Simulation summary

[DFT-PBEsol] NaLiCu2S2 (Imm2): volume of the conventional unit cell = 387.2 Å³, number of formula units Z = 4, volume per atom = 16.14 Å³